r2SCAN+rVV10 with HSE06 band edges gives Ir(110) [Fm-3m] on a Cu3TaS4(110) [P-43m] substrate (remark: this method failed a lab check: a barrier's change between two metals on one substrate) a Schottky barrier Φn of 1.42 eV and a Schottky barrier Φp of 1.42 eV.
r2SCAN+rVV10 with HSE06 band edges predicts that ZrRu(110) [Pm-3m] on a RuSi(110) [P213] substrate (remark: this method failed a lab check: a barrier's change between two metals on one substrate) has a Schottky barrier Φn of 0.425 eV and a Schottky barrier Φp of 0.271 eV.
r2SCAN+rVV10 with HSE06 band edges predicts that Cu(111) on Sr-ended SrHfO3(010) (orthorhombic perovskite structure) has a Schottky barrier Φn of 2.53 eV.
r2SCAN+rVV10 with HSE06 band edges predicts that PrMg(110) [Pm-3m] on an AgAlTe2(101) [I-42d] substrate (remark: this method failed a lab check: a barrier's change between two metals on one substrate; 4f levels left out) has a Schottky barrier Φn of 0.678 eV and a Schottky barrier Φp of 1.28 eV.
r2SCAN+rVV10 with HSE06 band edges gives Ta2GaC(0001) [P63/mmc] on a CdS(111)A [F-43m] substrate (remark: this method failed a lab check: a barrier's change between two metals on one substrate) a Schottky barrier Φn of 0.16 eV and a Schottky barrier Φp of 1.95 eV.
r2SCAN with HSE06 band edges predicts that GaP(110) with an Au overlayer (remark: this method failed a lab check: a barrier's change between two contacts on one III–V crystal; this method failed a lab check: a barrier's change between two nitrides or other such compounds on Si or Ge) has a Schottky barrier Φn of 1.46 eV and a Schottky barrier Φp of 0.779 eV. When Au on GaP is measured, the Schottky barrier for electrons is 1.3 eV (300 K, n-type, highest reported value) and the Schottky barrier for holes is 0.72 eV (300 K).
r2SCAN+rVV10 with HSE06 band edges predicts that W(111) [Pm-3n] on an InSe(0001) [R3m] substrate (remark: this method failed a lab check: a barrier's change between two metals on one substrate) has a Schottky barrier Φn of 0.729 eV and a Schottky barrier Φp of 0.395 eV.
r2SCAN with HSE06 band edges predicts that Si(001) with a LaIr2 overlayer (remark: this method failed its lab check) has a Schottky barrier Φn of 0.49 eV and a Schottky barrier Φp of 0.63 eV.
r2SCAN with HSE06 band edges gives SiGe(001) with a WN overlayer (remark: this method failed its lab check) a Schottky barrier Φn of 0.61 eV and a Schottky barrier Φp of 0.42 eV.
r2SCAN+rVV10 with HSE06 band edges gives TiSi2(001) [Cmcm] on a SrTa4O11(11-22) [P6322] substrate (remark: this method failed a lab check: a barrier's change between two metals on one substrate) a Schottky barrier Φn of 0.50 eV and a Schottky barrier Φp of 4.41 eV.
r2SCAN+rVV10 with HSE06 band edges gives TaNi2(001) [I4/mmm] on a C(100) [Fd-3m] substrate, coincidence cell 2 (remark: this method failed a lab check: a barrier's change between two metals on one substrate) a Schottky barrier Φn of 4.53 eV and a Schottky barrier Φp of 0.777 eV.
r2SCAN+rVV10 with HSE06 band edges gives TaSi2(0001) [P6422] on a LaSF(001) [P4/nmm] substrate (remark: this method failed a lab check: a barrier's change between two metals on one substrate) a Schottky barrier Φn of 0.01 eV and a Schottky barrier Φp of 2.34 eV.